Within r²SCAN, As2 Ga1 Li1 O7 [C2] is found to have an electrons per atom (filled shells, As 4p) of 1.2, a band centre from the valence band top (filled shells, As 4p) of -4.73 eV, an electrons per atom (filled shells, O 2p) of 5.0 and a band centre from the valence band top (filled shells, O 2p) of -2.28 eV.

Within r2SCAN+rVV10, La3YBi4 [Cmmm] is found to have an electrons per atom (filled shells, La 5d) of 2.0, an electrons per atom (filled shells, La 4f) of 0.2, a band centre from the Fermi level (filled shells, La 4f) of -1.23 eV, an electrons per atom (filled shells, Y 4d) of 1.8, an electrons per atom (filled shells, Bi 6s) of 1.6 and a band centre from the Fermi level (filled shells, Bi 6s) of -10.35 eV.

C7H7NO5S [P-1] was studied in r2SCAN+rVV10, where its electrons per atom (filled shells, C 2p) equals 2.9, its band centre from the valence band top (filled shells, C 2p) equals -4.31 eV, its electrons per atom (filled shells, H 1s) equals 0.7, its band centre from the valence band top (filled shells, H 1s) equals -5.14 eV, its electrons per atom (filled shells, O 2p) equals 4.6 and its band centre from the valence band top (filled shells, O 2p) equals -3.19 eV.

Ca1 Ni3 P2 [C2/m] was studied in r²SCAN, where its electrons per atom (filled shells, Ni 3d) equals 8.9, its band centre from the Fermi level (filled shells, Ni 3d) equals -2.28 eV, its electrons per atom (filled shells, P 3p) equals 4.1 and its band centre from the Fermi level (filled shells, P 3p) equals -4.65 eV.

Within r2SCAN+rVV10, Bi3 La2 Y1 [P-3m1] is found to have an electrons per atom (filled shells, Bi 6p) of 3.8 and a band centre from the Fermi level (filled shells, Bi 6p) of -1.89 eV.

Within r2SCAN+rVV10, C7H6BNO3 [P2_1/c] is found to have an electrons per atom (filled shells, O 2p) of 4.7, a band centre from the valence band top (filled shells, O 2p) of -3.83 eV, an electrons per atom (filled shells, N 2p) of 3.4 and a band centre from the valence band top (filled shells, N 2p) of -5.75 eV.

PrTaO4 [P21/c] was studied in r²SCAN, where its electrons per atom (filled shells, Pr 5d) equals 1.1, its band centre from the valence band top (filled shells, Pr 5d) equals -2.41 eV, its electrons per atom (filled shells, Ta 5d) equals 2.3, its band centre from the valence band top (filled shells, Ta 5d) equals -3.41 eV, its electrons per atom (filled shells, O 2p) equals 4.9 and its band centre from the valence band top (filled shells, O 2p) equals -1.89 eV.

Within r²SCAN, Si4 Ta1 W1 [C2/m] is found to have an electrons per atom (filled shells, Ta 5d) of 4.5, a band centre from the Fermi level (filled shells, Ta 5d) of -2.84 eV, an electrons per atom (filled shells, W 5d) of 5.4, a band centre from the Fermi level (filled shells, W 5d) of -3.03 eV, an electrons per atom (filled shells, Si 3p) of 2.7 and a band centre from the Fermi level (filled shells, Si 3p) of -4.44 eV.

Al1 Ga2 Zn3 [P6_3/mmc] was studied in r²SCAN, where its electrons per atom (filled shells, Al 3p) equals 2.6 and its band centre from the Fermi level (filled shells, Al 3p) equals -4.56 eV.

Within r2SCAN+rVV10, Ba1 N1 [C2/m] is found to have an electrons per atom (filled shells, Ba 5p) of 5.9, a band centre from the Fermi level (filled shells, Ba 5p) of -13.78 eV, an electrons per atom (filled shells, N 2p) of 3.8 and a band centre from the Fermi level (filled shells, N 2p) of -4.46 eV.

Within r²SCAN, Ba1 Pd5 Sb2 [Immm] is found to have an electrons per atom (filled shells, Ba 5p) of 6.0, a band centre from the Fermi level (filled shells, Ba 5p) of -13.50 eV, an electrons per atom (filled shells, Pd 4d) of 9.4, a band centre from the Fermi level (filled shells, Pd 4d) of -2.84 eV, an electrons per atom (filled shells, Sb 5s) of 1.6 and a band centre from the Fermi level (filled shells, Sb 5s) of -10.01 eV.

ZrTiSb [I4/mmm] was studied in r²SCAN, where its electrons per atom (filled shells, Sb 5p) equals 3.7 and its band centre from the Fermi level (filled shells, Sb 5p) equals -3.97 eV.